With the study of a defect (r2SCAN+rVV10, against HSE06's band edges), we obtain for P replacing S in monoclinic HgZn2Be2S5 [No. 13] a mid-gap defect formation energy in the most favourable chemical-potential limit of 1.06 eV.
Calculations on a Pnma IrSi(010)/I-42d ZnGeAs2(101) stack with r2SCAN+rVV10 (remark: this method failed a lab check: work of separation) yield a work per unit area to separate the interface into two free surfaces of 1.67 J/m^2.
Calculations on trigonal BaAsTeO6 [No. 149] with r²SCAN (remark: has imaginary modes; may be too low, without LO-TO splitting) yield a phonon cut-off frequency ν_max of 664 cm-1.
With r²SCAN, we obtain for orthorhombic Mn2CoRh [No. 44] an avg. Bader vol. (Mn) of 11.3 Å^3, an avg. Bader vol. (Co) of 12.6 Å^3 and an avg. Bader vol. (Rh) of 17.5 Å^3.
Calculations on Y2Pt3Sn5 [Ibam] with r²SCAN yield a resistivity–mean free path product along the worst axis of 40.9 ×10⁻¹⁶ Ω m².
With r²SCAN, we obtain for orthorhombic YbNiC2 [No. 38] an ε_1 at 633 nm of 6.4 and an imaginary part of the relative permittivity at 633 nm of 12.
Calculations on Tl replacing Ga in cubic InGa4Bi [No. 216] (6.25% Tl) with N12 yield a DOS near E_F (about ±0.4 eV) of 0.437 states/eV per atom.
With r²SCAN, we obtain for cubic LiZnN [No. 216] a shear modulus of elasticity of 95 GPa and a Young's modulus E of 229 GPa.